Simulation summary

When Sn8Pd40RhY7 (I4/mmm) is calculated with r²SCAN, the bulk elastic modulus is 138 GPa.